Within PBEsol+DMFT, corundum-type V2O3 is found to have an electronic heat capacity coefficient γ of 76.70 mJ/(mol K²). Within PBEsol+DMFT, tetragonal Pt4NiCu3 [P4/mmm] (+1.5% uniaxial strain along [100]) is found to have an electronic heat capacity coefficient γ of 35.664 mJ/(mol K²). Within PBEsol+DMFT, rhombohedral Y2Ti2Rh3 [R-3m] is found to have an electronic heat capacity coefficient γ of 11.711 mJ/(mol K²). Within PBEsol+DMFT, Ni3Ag2In [C2] is found to have an electronic heat capacity coefficient γ of 18.390 mJ/(mol K²).